Computed values

Compound & Space group & System & Method & Remark & Result \\
\hline
orthorhombic CoLa5Sb2 & Pbam & - & r²SCAN+rVV10 & - & bare Drude plasma energy 1.83 eV; minimum unscreened plasma energy over polarizations 1.25 eV; lowest volume plasmon energy E_p 11.36 eV; solar absorptance of an opaque sample 51 %; visible transmittance T_vis at a film thickness of 10 nm 31 %; energy width ΔE of the hyperbolic window 0.00 eV \\
triclinic BF12SOClC2(111) surface & P1 & - & r²SCAN+D4 & - & surface energy per unit area 0.06 J m-2 \\
monoclinic GaRuLa2 & P21/m & - & DFT-r2SCAN & - & number of 4s electrons per gallium atom in filled states 1.2; band center ε_4s − E_F of occupied Ga states -6.25 eV; number of 4p electrons per gallium atom in filled states 2.0; band center ε_4p − E_F of occupied Ga states -1.87 eV \\
NiSi on Si(110), with interfacial Sb & - & - & r²SCAN with HSE06 band edges & this method failed its lab check & n-type Schottky barrier 0.37 eV; p-type Schottky barrier 0.75 eV \\
Ba2Au6InGe & C2/m & - & DFT-r2SCAN & - & reflectivity at 450 nm 58 %; reflectivity at 550 nm 59 %; reflectivity at 633 nm 62 %; reflectivity at 650 nm 64 % \\
cubic Co3NiSe4 & P-43m & - & r²SCAN + spin-orbit coupling & - & orbital moment of Co for c-axis magnetisation 0.090 Bohr magnetons; cobalt orbital moment m_orb for S ∥ a 0.093 Bohr magnetons \\
monoclinic PuPb2RbBr8 & P2/m & - & r²SCAN+rVV10 & - & ΔE_hull 76 meV/atom; cohesive energy (E_coh) 3.33 eV/atom; theoretical density 5.12 g/cm³; ΔE_f with SOC -1.394 eV/atom \\
orthorhombic Ni4Se3S & Pmn21 & - & DFT-r2SCAN & - & E_form -0.33 eV/atom \\
K2Er2HfSe6 & C2/m & - & r²SCAN+rVV10 & 4f levels left out & ΔE_hull 8 meV/atom; theoretical density 5.54 g/cm³; ΔE_f with SOC -1.898 eV/atom \\
orthorhombic Sc2SeS2 & Immm & neutral V_Sc, Sc-rich & DFT-r2SCAN & - & defect formation energy 8.37 eV \\
hexagonal Zn3Ni2La & P6/mmm & - & DFT-r2SCAN & - & ħω_p 5.09 eV; square root of the mean-square Fermi velocity 4.86 ×10⁵ m/s; resistivity–mean free path product (ρλ) 10.4 ×10⁻¹⁶ Ω m²; lowest Drude plasma frequency 3.89 eV; maximum Drude plasma frequency 6.88 eV; best-axis ρλ 6.15 ×10⁻¹⁶ Ω m² \\
rhombohedral SnCdF6 & R-3 & Sb_Sn & DFT-HSE06 & - & transition level ε(+/0) measured from the VBM 5.32 eV; transition level ε(+/0) measured down from the CBM 0.94 eV; transition level ε(0/-) measured from the VBM 5.33 eV; transition level ε(0/-) measured down from the CBM 0.92 eV \\
Pd8AuAs2 & C2/m & - & DFT-r2SCAN & - & average Pd Bader charge -0.04 e; average Au Bader charge -0.24 e; average As Bader charge 0.27 e \\
Ca4GeP4 & P42/nmc & P vacancy & r²SCAN with HSE06 band edges & further charges may be stable & transition level ε(2+/+) measured from the VBM 0.05 eV; transition level ε(2+/+) measured down from the CBM 0.75 eV \\
orthorhombic Bi6SnSb2Se & Imm2 & - & r²SCAN+rVV10 & only rough, in a semimetal & second-largest principal plasma energy ħω_p as a fraction of the largest 0.43 \\
monoclinic LaNaP4O12 & P21/c & - & DFT-r2SCAN & - & ΔE_hull 0.0 meV/atom; cohesive energy (E_coh) 5.58 eV/atom; theoretical density 3.28 g/cm³ \\